ordered Ba0.25Sr0.75O in Pm-3m, #221 (-2% isotropic strain within the (001) plane) was studied in optB88-vdW, where its energy difference ΔE with respect to the unstrained lattice equals 9.539 meV/atom and its avg. in-plane stress (+ = tension) equals -4.294 GPa. silicon phosphide in P-3m1, #164 (-1% isotropic strain within the (0001) plane) was studied in r2SCAN+rVV10, where its energy difference ΔE with respect to the unstrained lattice equals 2.808 meV/atom and its avg. in-plane stress (+ = tension) equals -2.157 GPa.